First-principles data

Rb3LuCl6 [R-3]
functional: r2SCAN meta-GGA
cell volume V (hexagonal axes): 1037 Å³
number of formula units Z: 3

CoGeAs [P21/c]
functional: r2SCAN meta-GGA
cell volume V: 181.0 Å³
number of atoms in the cell: 12